Calculated properties

At the PBEsol level, Cu2CoBr4 in I-42m shows a volume of the conventional unit cell of 334.1 Å³ and a number of atoms in the cell of 14. According to PBEsol, InGa3P4 in Amm2 has a unit cell volume of 342.3 Å³, a number of formula units Z of 2 and a volume per atom of 21.39 Å³. According to r²SCAN, Co2Cu2Ni in C2/m has a conventional cell volume (Z = 2) of 110.2 Å³ and a volume per atom of 11.02 Å³. At the r²SCAN level, SrMgCu2Zn2 in P-3m1 shows a unit cell volume (6 atoms) of 116.2 Å³ and a volume per atom of 19.37 Å³. According to PBEsol, Y2Sn3Si2 in C2/m has a volume of the conventional unit cell of 318.0 Å³ and a number of atoms in the cell of 14. According to r2SCAN+U, In11Mo12SbO48 in C2/m has a volume of the conventional unit cell (144 atoms) of 1734 Å³ and a volume per atom of 12.04 Å³. At the SevenNet-0 (machine-learned potential) level, RhSi in Pnma shows a cell volume (Z = 4) of 112.0 Å³. According to MACE-MPA-0+D3(BJ) (machine-learned potential), Mg2Si2GeO8 in C2 has a volume of the unit cell of 247.0 Å³ and a number of atoms in the cell of 26. According to MS1, MnTe5 in P2/m has a volume of the unit cell of 186.8 Å³ and a number of formula units Z of 1. According to optB88-vdW, InSb-I has a conventional cell volume of 289.6 Å³ and a number of formula units Z of 4. According to AM05, TiNbCu in P4/nmm has a conventional cell volume of 90.45 Å³ and a number of formula units Z of 2. According to revTPSS, BaPbSn2O6 in Amm2 has a unit cell volume of 284.0 Å³ and a number of atoms in the cell of 20.